crystal & space group & theory & calculated single-spin-channel band gap [eV] \\
\hline
Ba10TiRu4O20 & Fmm2 & DFT-HSE06 & 1.22 \\